DFT results

PBEsol gives BaAu2 [P6/mmm, hexagonal] (on the lattice of BaCu2) a lowest optical phonon at the zone centre (negative if imaginary) of -60.54 cm⁻¹.